DFT results

tetragonal Ga4ZnPt3Ba2 (P-4m2) was studied in r2SCAN, where its D_calc equals 9.42 g/cm^3.